DFT results

compound & space group & system & functional & average lateral strain [%] \\
\hline
TaRuCo & P63/mmc & +1.5% uniaxial strain along [0001] & r²SCAN & -0.359 \\
Si$_5$C$_3$ & R3m & ε_[0001] = -1%, uniaxial & r²SCAN & 0.273 \\
A-type Y$_2$O$_3$ & P$\bar{3}$m1 & ε_[1$\bar{1}$00] = +1.5%, uniaxial & r²SCAN & -0.620 \\
Sr$_2$AsI & R$\bar{3}$m & ε_[1$\bar{1}$00] = -1.5%, uniaxial & HSE06 & 0.390 \\